Pd2Zn5 (space group P4/mbm) was studied in r²SCAN, where its ε_1 at 633 nm equals -8.6 and its imaginary part of the dielectric function at 633 nm equals 11.

Ca2IrNi3Sb4 (space group P-4m2) was studied in r²SCAN, where its ε_1 at 633 nm equals -2.4 and its imaginary part of the dielectric function at 633 nm equals 11.

Within r²SCAN, Ag4Sr5Zn (space group P4/mmm) is found to have an ε_1 at 633 nm of -1.1 and an imaginary part of the dielectric function at 633 nm of 7.5.

CuPd2Sr6 (space group C2/m) was studied in r2SCAN+rVV10, where its ε_1 at 633 nm equals -7.1 and its imaginary part of the dielectric function at 633 nm equals 6.7.

Ba6SeS3Br2 (space group C2/m) was studied in r2SCAN+rVV10, where its ε_1 at 633 nm equals 1.3 and its imaginary part of the dielectric function at 633 nm equals 0.32.

Within r²SCAN, Bi2Pd3Sb (space group Cmcm) is found to have an ε_1 at 633 nm of -17 and an imaginary part of the dielectric function at 633 nm of 14.

Within r²SCAN, IrPdRh (space group P-3m1) is found to have an ε_1 at 633 nm of -29 and an imaginary part of the dielectric function at 633 nm of 28.

Mo2RhV5 (space group I4/mmm) was studied in r²SCAN, where its ε_1 at 633 nm equals -6.2 and its imaginary part of the dielectric function at 633 nm equals 30.